Formula & Symmetry & System & Theory & Remark & Result \\
\hline
monoclinic Zn3NiCa3 & No. 12 & - & r²SCAN & - & shear modulus 15.5 GPa; Young's modulus 41.5 GPa; Poisson ratio 0.33; density 3.89 g/cm³; hydrostatic bulk modulus 41.1 GPa; universal anisotropy index 1.3 \\
MoFeB & Pnma & - & r²SCAN & - & field gradient Vzz (Mo) 2.80 ×10²¹ V/m²; field gradient's asymmetry (Mo) 0.69; quadrupole coupling size (Mo) 1.49 MHz; highest NQR line (Mo) 0.414 MHz; field gradient Vzz (Fe) -0.89 ×10²¹ V/m²; field gradient's asymmetry (Fe) 0.53 \\
orthorhombic IrMg2Y & No. 62 & - & r²SCAN & - & electrons per atom (filled shells, Y 4d) 2.3; band centre from the Fermi level (filled shells, Y 4d) -2.22 eV; electrons per atom (filled shells, Ir 5d) 8.5; band centre from the Fermi level (filled shells, Ir 5d) -2.47 eV \\
monoclinic NH2TeF5 & No. 4 & - & r²SCAN+rVV10 & - & calculated least direct gap with spin-orbit coupling 3.62 eV \\
monoclinic KSi2P3 & No. 15 & - & r²SCAN & - & electron effective mass 0.35 m_e \\
rhombohedral ZnK2Rb2P2 & No. 166 & - & r²SCAN+rVV10 shifted to the HSE06 gap & - & calculated onset above band gap 0.88 eV; onset of direct absorption at 10 per μm 2.73 eV; direct absorption at 589 nm 0.32 per μm; efficiency of an ideal solar cell 0.5 μm thick by direct absorption 11.6 % \\
Nb6NiAs2 & P-62m & - & r²SCAN & - & colour CIELAB (L*) 79; colour CIELAB (a*) 1; colour CIELAB (b*) 1; colour CIELAB (C*) 2 \\
tetragonal AgBaSeF & No. 129 & strontium atom occupying a silver lattice site, in the growth that favours it most & r²SCAN with HSE06 band edges & further charges may be stable & formation energy with Fermi level in mid gap 2.04 eV \\